First-principles data

Rh5Ge3 (Pbam) | PBEsol | unit cell volume 221.9 Å³ | number of formula units Z 2
tetragonal Be2GeTiP4 (I-4, tetragonal) | GAM | unit cell volume (Z = 2) 292.2 Å³ | volume per atom 18.26 Å³
tetragonal Li2Ga5 (P4/mmm, tetragonal) | r²SCAN | unit cell volume (7 atoms) 115.4 Å³
cubic indium monophosphide (F-43m, cubic) | PET-OMAD-S (machine-learned potential) | unit cell volume 203.4 Å³ | number of atoms in the cell 8 | volume per atom 25.42 Å³